Computed values

| Compound | Space group | Theory | Bulk resistivity at room temperature [uOhm cm] |
|---|---|---|---|
| Ti4InGeC2 | P-6m2 | PBEsol | 18.8 |